Mg8RuSn2 [Immm]
functional: DFT (r2SCAN)
permittivity at 633 nm (ε1): 9.7
permittivity at 633 nm (ε2): 35

CaPdPtGa2 [I-4m2]
functional: DFT (r2SCAN)
permittivity at 633 nm (ε1): -12
permittivity at 633 nm (ε2): 13

fcc Sc
functional: DFT (r2SCAN)
permittivity at 633 nm (ε1): -1.4
permittivity at 633 nm (ε2): 11

PtAsTe4 [C2/m]
functional: r2SCAN+rVV10
permittivity at 633 nm (ε1): -17
permittivity at 633 nm (ε2): 25

ScPdIn2 [I4/mmm]
functional: DFT (r2SCAN)
permittivity at 633 nm (ε1): -8.3
permittivity at 633 nm (ε2): 20

CaPd2Ga [R-3m]
functional: DFT (r2SCAN)
permittivity at 633 nm (ε1): -2.8
permittivity at 633 nm (ε2): 4.7

Sc3NbCo4 [I4/mmm]
functional: DFT (r2SCAN)
permittivity at 633 nm (ε1): 11
permittivity at 633 nm (ε2): 19

MgPt2Au8 [C2/m]
functional: DFT (r2SCAN)
permittivity at 633 nm (ε1): -8.4
permittivity at 633 nm (ε2): 15

Cu4Zn3Ga2 [R-3m]
functional: DFT (r2SCAN)
permittivity at 633 nm (ε1): -8.8
permittivity at 633 nm (ε2): 14

Ru2TiSi [P4/mmm]
functional: DFT (r2SCAN)
permittivity at 633 nm (ε1): 22
permittivity at 633 nm (ε2): 22

Y2ScRhAl3Ge2 [Amm2]
functional: DFT (r2SCAN)
permittivity at 633 nm (ε1): 12
permittivity at 633 nm (ε2): 19

Ti5Mn [P4/mmm]
functional: DFT (r2SCAN)
permittivity at 633 nm (ε1): 5.9
permittivity at 633 nm (ε2): 20

NiRh2S4 [Imma]
functional: DFT (r2SCAN)
permittivity at 633 nm (ε1): 1.4
permittivity at 633 nm (ε2): 14

Ca5PtAu4 [P4/mmm]
functional: DFT (r2SCAN)
permittivity at 633 nm (ε1): -4.4
permittivity at 633 nm (ε2): 8.5

Pd5HgSe [P4/mmm]
functional: DFT (r2SCAN)
permittivity at 633 nm (ε1): -6.5
permittivity at 633 nm (ε2): 22

Li3Pd2Ga3 [R3m]
functional: DFT (r2SCAN)
permittivity at 633 nm (ε1): -10
permittivity at 633 nm (ε2): 5.7

NbPd4Cu [C2/m]
functional: DFT (r2SCAN)
permittivity at 633 nm (ε1): 4.1
permittivity at 633 nm (ε2): 30

Sc2MgZn8 [Immm]
functional: DFT (r2SCAN)
permittivity at 633 nm (ε1): -10
permittivity at 633 nm (ε2): 24

Ba3In2Si3 [Cmcm]
functional: DFT (r2SCAN)
permittivity at 633 nm (ε1): 13
permittivity at 633 nm (ε2): 20

Zr2RhSi [Amm2]
functional: DFT (r2SCAN)
permittivity at 633 nm (ε1): -2.5
permittivity at 633 nm (ε2): 25

NiSi3 [P21/m]
functional: DFT (r2SCAN)
permittivity at 633 nm (ε1): 7.8
permittivity at 633 nm (ε2): 23

YPt2Zn [Pnma]
functional: DFT (r2SCAN)
permittivity at 633 nm (ε1): 4.2
permittivity at 633 nm (ε2): 21

ZnGa6Sn2 [C2/m]
functional: DFT (r2SCAN)
permittivity at 633 nm (ε1): -27
permittivity at 633 nm (ε2): 28

Fe3Ni [P4/mmm]
functional: DFT (r2SCAN)
permittivity at 633 nm (ε1): -3.7
permittivity at 633 nm (ε2): 16

TiNiP2 [Pnma]
functional: DFT (r2SCAN)
permittivity at 633 nm (ε1): 3.6
permittivity at 633 nm (ε2): 18

LaNi5P2 [Immm]
functional: DFT (r2SCAN)
permittivity at 633 nm (ε1): -1.5
permittivity at 633 nm (ε2): 15

Fr2MnI6 [Fm-3m]
functional: r2SCAN+U+rVV10
permittivity at 633 nm (ε1): 2.7
permittivity at 633 nm (ε2): 0.36

WMoRh [I4mm]
functional: DFT (r2SCAN)
permittivity at 633 nm (ε1): -1.1
permittivity at 633 nm (ε2): 36

Mg2IrAg [P4/mmm]
functional: DFT (r2SCAN)
permittivity at 633 nm (ε1): -5.3
permittivity at 633 nm (ε2): 13

La2Ni4AuSn3 [P-4m2]
functional: DFT (r2SCAN)
permittivity at 633 nm (ε1): -4.7
permittivity at 633 nm (ε2): 15

CaIn [Pm-3m]
functional: DFT (r2SCAN)
permittivity at 633 nm (ε1): -12
permittivity at 633 nm (ε2): 12

ordered Zr0.5Ti0.5Ga3 [P4/mmm]
functional: DFT (r2SCAN)
permittivity at 633 nm (ε1): -1.9
permittivity at 633 nm (ε2): 18